First-principles data

Task: estimate the r2SCAN+rVV10 result for KSrMgF5 (space group P4/nmm).
Answer: ρ_calc 3.75 g/cm³, energy relative to the most stable decomposition products 64 meV atom⁻¹ and cohesive energy (E_coh) 4.95 eV per atom

Q: What does r²SCAN give for DyNbN2 (space group #194)?
A: The ρ_calc is 9.67 g/cm³, the energy relative to the most stable decomposition products is -14 meV atom⁻¹ and the N(E_F) is 0.00 per eV per atom.

Task: estimate the r²SCAN result for Li4GeO3(O2) (space group P21).
Answer: ρ_calc 2.94 g/cm³, energy relative to the most stable decomposition products 109 meV atom⁻¹ and cohesive energy (E_coh) 4.27 eV per atom

Q: What does r2SCAN+rVV10 give for Br3Cl (space group #59)?
A: The ρ_calc is 3.88 g/cm³, the energy relative to the most stable decomposition products is -5 meV atom⁻¹ and the cohesive energy (E_coh) is 1.51 eV per atom.